HSE06 predicts that a random mixed crystal of Cu2ZnGe0.75Sn0.25S4 (I-42m) has a theoretical band gap of 1.50 eV.

r²SCAN predicts that cubic Ba3B2N4 (Pm-3m) has a net magnetic moment of 0.00 μB/atom.

r²SCAN gives the (104) surface of PdCu3Au4 (P4/mmm) an adsorption energy of OH by r2SCAN of 0.13 eV, an adsorption energy of OOH by r2SCAN of 3.67 eV and an adsorption energy of OH less that of OOH by r2SCAN of -3.538 eV.

r2SCAN+rVV10 gives a monoclinic Tl2PdAs4Se8(130) slab (Cm) a surface energy of 0.31 J/m2.

r²SCAN predicts that orthorhombic Ba2Ag5Al5 intermetallic (Amm2) has an interband ε2 (0.5 eV) of 70, an interband ε2 (0.75 eV) of 43, an interband ε2 (1 eV) of 27, an interband ε2 (1.25 eV) of 26, an interband ε2 (1.5 eV) of 27 and an interband ε2 (2 eV) of 23.

r²SCAN gives KMgPO4·H2O (Pmn21) a net magnetic moment of 0.00 μB/atom.

r2SCAN + spin-orbit coupling gives spinel Y2MgTe4 a r2SCAN gap with the coupling of 0.76 eV.

HSE06 gives In-site Pb (PbIn) in amorphous InGaZnO4 (site-to-site average) (remark: this method failed its lab check; a learned potential made the glass) an effective correlation energy U (charge 0) of -0.35 eV.

MS0 gives cubic calcium magnesium oxide Ca3MgO (Pm-3m) a density of states within about 0.2 eV of the Fermi level of 0.418 states/eV per atom.

r2SCAN+U predicts that monoclinic K2MnF5·H2O (P21/m) has a net magnetic moment of 0.00 μB/atom.

PBEsol gives rhombohedral ZnSiN2 (R-3m) (remark: without LO-TO splitting) a highest zone-center phonon frequency of 1191 cm-1.

r²SCAN predicts that SrSnS3 (Cmcm) (at 300 K) has a lattice thermal conductivity of 3.8 W/(m K), an isotopically pure lattice thermal conductivity of 3.8 W/(m K), a lattice thermal conductivity in 100 nm grains of 2.6 W/(m K), a lattice thermal diffusivity of 2.3 mm²/s, an isochoric heat capacity of 1.67 MJ/(m³ K) and a heat capacity weighted anharmonic linewidth percent of frequency of 2.8.

r2SCAN+rVV10 predicts that orthorhombic thallium gadolinium manganese selenide TlGdMnSe3 (Cmcm) has a distance to the next valence band of its spin of 0.15 eV.

r2SCAN+rVV10 shifted to the HSE06 gap predicts that C14H15BrO (P21) has a refractive index at 589 nm (along b) of 1.63, a refractive index at 589 nm (at 18° from a) of 1.73 and a refractive index at 589 nm (at 10° from c) of 1.97.

r²SCAN gives WMoO6 (Amm2) a net magnetic moment of 0.00 μB/atom.

r2SCAN+rVV10 predicts that monoclinic K2NpGeTe4 (P2/m) has a mean electron effective mass of 10.00 m_e.